DFT results

With r2SCAN meta-GGA, we obtain for MgB12C2 [C2/c] an average Mg Bader charge of 1.71 e, an average B Bader charge of 0.25 e and an average C Bader charge of -2.34 e.

Calculations on the Sr-Ca-Al compound Sr3Ca12Al [P4/mmm] with r2SCAN meta-GGA yield an average Sr Bader charge of 0.86 e, an average Ca Bader charge of 0.04 e and an average Al Bader charge of -3.09 e.

With r2SCAN meta-GGA, we obtain for the La-Pt-In compound La6PtIn3 [Pnnm] an average La Bader charge of 1.15 e, an average Pt Bader charge of -2.14 e and an average In Bader charge of -1.58 e.

Calculations on pyrochlore Ho2O7Ru2 with r2SCAN meta-GGA yield an average Ho Bader charge of 2.23 e, an average Ru Bader charge of 1.90 e and an average O Bader charge of -1.18 e.